RbCuSiTe$_3$ [No. 198], temperature: 300
functional: Boltzmann equation in PET-MAD, on a structure that the potential relaxed and DFT didn't
coherence fraction κ$_C$/κ$_L$ at 300 K (MLIP, BTE): 69.26 %
MLIP-BTE ratio of four-phonon to total scattering for heat-conducting modes at T = 300 K: 9.5 %
κ-weighted median phonon MFP (MLIP, BTE, 300 K): 10.1 nm
a-axis lattice thermal conductivity at 300 K (BTE, machine-learned potential): 0.20 W/(m K)
lattice thermal conductivity along the b axis at 300 K from the Boltzmann transport equation with a machine-learning potential: 0.20 W/(m K)
lattice thermal conductivity along the c axis at 300 K (BTE, MLIP): 0.20 W/(m K)

GeTa$_2$O$_6$ [No. 9], 300 K
functional: r2SCAN
lattice component of thermal conductivity (κ$_l$): 5.5 W/(m K)
κ$_{lat}$ without phonon-isotope scattering: 5.5 W/(m K)
κ$_{lat}$ (grain size 100 nm): 3.4 W/(m K)
thermal diffusivity of the lattice: 2.2 mm²/s
C$_V$/V: 2.52 MJ/(m³ K)
heat-capacity-weighted mean anharmonic linewidth relative to frequency (%): 2.4